| Formula | Symmetry | Functional | Result |
|---|---|---|---|
| rhombohedral CuNi2GeO6 | R3 | r2SCAN+U | distance to the convex hull 84 meV per atom; density of states at the Fermi level 0.15 per eV per atom; γ_band 3.5 mJ/(mol K²); mass per unit volume 6.16 g/cm3 |
| tetragonal intermetallic V2Pd3 | I4/mmm | r2SCAN meta-GGA | distance to the convex hull 36 meV per atom; E_coh per atom 4.59 eV atom⁻¹; density of states at the Fermi level 1.06 per eV per atom; γ_band 12.45 mJ/(mol K²); mass per unit volume 9.62 g/cm3 |
| monoclinic lanthanum iridium germanide La2IrGe2 | C2/m | r2SCAN meta-GGA | distance to the convex hull 0.0 meV per atom; E_coh per atom 5.50 eV atom⁻¹; density of states at the Fermi level 0.65 per eV per atom; γ_band 7.60 mJ/(mol K²); mass per unit volume 8.40 g/cm3; spin-orbit-corrected formation energy per atom -0.948 eV atom⁻¹ |
| Hf4CoRh3 | I4/mmm | r2SCAN meta-GGA | distance to the convex hull 55 meV per atom; E_coh per atom 6.57 eV atom⁻¹; density of states at the Fermi level 0.72 per eV per atom; γ_band 13.60 mJ/(mol K²); mass per unit volume 13.23 g/cm3; spin-orbit-corrected formation energy per atom -0.766 eV atom⁻¹ |
| BaIrPd2Ga4 | R-3m | r2SCAN meta-GGA | distance to the convex hull 81 meV per atom; E_coh per atom 4.17 eV atom⁻¹; density of states at the Fermi level 0.45 per eV per atom; γ_band 8.48 mJ/(mol K²); mass per unit volume 8.78 g/cm3; spin-orbit-corrected formation energy per atom -0.568 eV atom⁻¹ |
| orthorhombic intermetallic MnRu6Ga5 | Cmmm | r2SCAN meta-GGA | distance to the convex hull 0.0 meV per atom; E_coh per atom 4.94 eV atom⁻¹; density of states at the Fermi level 0.74 per eV per atom; γ_band 20.9 mJ/(mol K²); mass per unit volume 10.42 g/cm3 |
| Ca6In5Al | Cmmm | r2SCAN meta-GGA | distance to the convex hull 29 meV per atom; E_coh per atom 2.85 eV atom⁻¹; density of states at the Fermi level 0.42 per eV per atom; γ_band 11.9 mJ/(mol K²); mass per unit volume 4.19 g/cm3 |
| Zn4Ga5Al2 | Immm | r2SCAN meta-GGA | distance to the convex hull 122 meV per atom; E_coh per atom 2.36 eV atom⁻¹; density of states at the Fermi level 0.30 per eV per atom; γ_band 7.7 mJ/(mol K²); mass per unit volume 5.97 g/cm3 |
| Mg2CoIn8 | P4/mmm | r2SCAN meta-GGA | distance to the convex hull 50 meV per atom; E_coh per atom 2.50 eV atom⁻¹; density of states at the Fermi level 0.40 per eV per atom; γ_band 10.3 mJ/(mol K²); mass per unit volume 6.82 g/cm3 |
| monoclinic palladium aluminum sulfide Pd8Al2S | C2/m | r2SCAN meta-GGA | distance to the convex hull 32 meV per atom; E_coh per atom 4.44 eV atom⁻¹; density of states at the Fermi level 0.38 per eV per atom; γ_band 9.7 mJ/(mol K²); mass per unit volume 9.55 g/cm3 |
| cubic intermetallic MnNiRuSn | F-43m | r2SCAN meta-GGA | distance to the convex hull 23 meV per atom; E_coh per atom 4.57 eV atom⁻¹; density of states at the Fermi level 0.27 per eV per atom; γ_band 2.52 mJ/(mol K²); mass per unit volume 9.53 g/cm3; spin-orbit-corrected formation energy per atom -0.212 eV atom⁻¹ |
| monoclinic nickel platinum selenide Ni2PtSe6 | C2/m | r2SCAN+rVV10 | distance to the convex hull 15 meV per atom; E_coh per atom 3.94 eV atom⁻¹; density of states at the Fermi level 0.43 per eV per atom; γ_band 9.09 mJ/(mol K²); mass per unit volume 7.65 g/cm3; spin-orbit-corrected formation energy per atom -0.360 eV atom⁻¹ |
| orthorhombic palladium platinum germanide Pd2PtGe | Fmmm | r2SCAN meta-GGA | distance to the convex hull 16 meV per atom; E_coh per atom 4.83 eV atom⁻¹; density of states at the Fermi level 0.15 per eV per atom; γ_band 1.36 mJ/(mol K²); mass per unit volume 13.26 g/cm3; spin-orbit-corrected formation energy per atom -0.374 eV atom⁻¹ |
| tetragonal intermetallic U2Rh2Sn | P4/mbm | r2SCAN meta-GGA | distance to the convex hull 32 meV per atom; E_coh per atom 5.64 eV atom⁻¹; density of states at the Fermi level 1.03 per eV per atom; γ_band 12.20 mJ/(mol K²); mass per unit volume 12.62 g/cm3; spin-orbit-corrected formation energy per atom -0.654 eV atom⁻¹ |
| orthorhombic thallium manganese zirconium sulfide TlMnZrS3 | Cmcm | r2SCAN meta-GGA | distance to the convex hull 47 meV per atom; E_coh per atom 4.56 eV atom⁻¹; density of states at the Fermi level 0.25 per eV per atom; γ_band 3.48 mJ/(mol K²); mass per unit volume 5.51 g/cm3; spin-orbit-corrected formation energy per atom -1.224 eV atom⁻¹ |
| rhombohedral intermetallic BaPt2Zn | R-3m | r2SCAN meta-GGA | distance to the convex hull 93 meV per atom; E_coh per atom 4.45 eV atom⁻¹; density of states at the Fermi level 0.49 per eV per atom; γ_band 4.68 mJ/(mol K²); mass per unit volume 10.3 g/cm3; spin-orbit-corrected formation energy per atom -0.695 eV atom⁻¹ |
| tetragonal scandium tantalum niobium germanide Sc2TaNbGe2 | P-4m2 | r2SCAN meta-GGA | distance to the convex hull 0.0 meV per atom; E_coh per atom 5.73 eV atom⁻¹; density of states at the Fermi level 0.43 per eV per atom; γ_band 6.12 mJ/(mol K²); mass per unit volume 7.42 g/cm3; spin-orbit-corrected formation energy per atom -0.694 eV atom⁻¹ |
| tetragonal intermetallic V4NiRh4 | I4/mmm | r2SCAN meta-GGA | distance to the convex hull 84 meV per atom; E_coh per atom 5.34 eV atom⁻¹; density of states at the Fermi level 1.00 per eV per atom; γ_band 21.24 mJ/(mol K²); mass per unit volume 9.44 g/cm3 |
| orthorhombic intermetallic YScNi2Al4 | Amm2 | r2SCAN meta-GGA | distance to the convex hull 14 meV per atom; E_coh per atom 4.65 eV atom⁻¹; density of states at the Fermi level 0.41 per eV per atom; γ_band 7.68 mJ/(mol K²); mass per unit volume 4.46 g/cm3 |
| Mg16TaAl12 | R3m | r2SCAN meta-GGA | distance to the convex hull 72 meV per atom; E_coh per atom 2.70 eV atom⁻¹; density of states at the Fermi level 0.39 per eV per atom; γ_band 27.0 mJ/(mol K²); mass per unit volume 2.67 g/cm3; spin-orbit-corrected formation energy per atom 0.007 eV atom⁻¹ |
| tetragonal intermetallic TaPt6Al | P4/mmm | r2SCAN meta-GGA | distance to the convex hull 1 meV per atom; E_coh per atom 6.47 eV atom⁻¹; density of states at the Fermi level 0.16 per eV per atom; γ_band 3.04 mJ/(mol K²); mass per unit volume 18.8 g/cm3; spin-orbit-corrected formation energy per atom -0.740 eV atom⁻¹ |
| tetragonal calcium aluminum nitride Ca6Al2N | I4/mmm | r2SCAN meta-GGA | distance to the convex hull 6 meV per atom; E_coh per atom 3.16 eV atom⁻¹; density of states at the Fermi level 0.69 per eV per atom; γ_band 14.58 mJ/(mol K²); mass per unit volume 2.08 g/cm3 |
| rhombohedral Cu4SiP10 | R3m | r2SCAN meta-GGA | distance to the convex hull 66 meV per atom; E_coh per atom 3.73 eV atom⁻¹; density of states at the Fermi level 0.04 per eV per atom; γ_band 1.3 mJ/(mol K²); mass per unit volume 3.94 g/cm3 |
| SrNiUS4 | P21/m | r2SCAN meta-GGA | distance to the convex hull 87 meV per atom; E_coh per atom 4.95 eV atom⁻¹; density of states at the Fermi level 0.56 per eV per atom; γ_band 9.17 mJ/(mol K²); mass per unit volume 5.75 g/cm3; spin-orbit-corrected formation energy per atom -1.560 eV atom⁻¹ |